* HfV2C2 (R-3m, rhombohedral): vdW-DF-cx unit cell volume (hexagonal axes) 171.9 Å³, number of formula units Z 3
* C6H18N4O4 (P21/c): r2SCAN+rVV10 volume of the unit cell (64 atoms) 506.9 Å³
* Sn2SeTe (R-3m, rhombohedral): DFT (PBEsol) unit cell volume (hexagonal axes) 343.1 Å³, number of atoms in the cell 12
* La6Co2Pt (P-31m, trigonal): HISS unit cell volume (Z = 1) 305.4 Å³
* YAl2N3 (Pmmm): DFT (PBE) unit-cell volume (12 atoms) 130.8 Å³
* Ca2CuInO3S (P4/nmm, tetragonal): HSE06 hybrid DFT conventional cell volume (16 atoms) 243.8 Å³, volume per atom 15.24 Å³
* Hf2SnO (Fdd2, orthorhombic): r2SCAN meta-GGA cell volume (Z = 8) 582.1 Å³
* La12Bi3TaO28 (C2/m): r2SCANh unit cell volume 1381 Å³, number of atoms in the cell 88
* cubic inverse perovskite Sr3GeO: SG4 unit cell volume (5 atoms) 126.2 Å³
* LaCu5Ga7 (Imm2, orthorhombic): r2SCAN meta-GGA cell volume V (26 atoms) 397.3 Å³
* ZrHf2S (Cmcm, orthorhombic): PET-OMat-S (machine-learned potential) volume of the unit cell (16 atoms) 306.8 Å³
* Rb3BrI2 (P4/mmm, tetragonal): DFT (PBEsol) volume of the unit cell (Z = 1) 233.1 Å³, volume per atom 38.85 Å³
* Cd3S2Se (P-3m1): DFT (PBE) unit cell volume (6 atoms) 130.4 Å³
* Ge3Sn2SeTe4 (I4mm, tetragonal): PET-OMAD-S (machine-learned potential) conventional cell volume 546.1 Å³, number of formula units Z 2
* HfZrTc2 (Fm-3m, cubic): r2SCAN meta-GGA conventional cell volume 278.2 Å³, number of formula units Z 4, volume per atom 17.39 Å³
* CsRbHOI (Cm, monoclinic): SevenNet-l3i5 (machine-learned potential) unit-cell volume 355.2 Å³, number of formula units Z 2
* LiBaN (Pnma, orthorhombic): r2SCAN+rVV10 unit cell volume (12 atoms) 218.5 Å³, volume per atom 18.21 Å³
* Hf2SnS6 (P-31m): r2SCAN+D3(BJ) cell volume V (9 atoms) 205.4 Å³
* Co3B (Cmcm, orthorhombic): r2SCAN meta-GGA unit cell volume 147.0 Å³, number of atoms in the cell 16
* bixbyite In2O3 (Ia-3): DFT (PBE) unit cell volume (Z = 16) 1092 Å³
* WMoC2 (Imm2, orthorhombic): r2SCAN meta-GGA conventional cell volume 83.04 Å³, number of formula units Z 2, volume per atom 10.38 Å³
* Al2In2P3As (P3m1): DFT (PBEsol) cell volume 187.6 Å³, number of formula units Z 1
* Ce2(CN2)N2 (P-3m1, trigonal): r2SCAN meta-GGA unit cell volume (Z = 1) 105.8 Å³
* Ca6Mg2N (Fm-3m): PET-OMat-S (machine-learned potential) volume of the unit cell 1101 Å³, number of formula units Z 4